Heusler YPd₂Sn was studied in GGA-PBEsol, where its London penetration depth without defects equals 69 nm, its coherence length without defects equals 50 nm and its spread of the superconducting gap over the Fermi surface equals 54 %.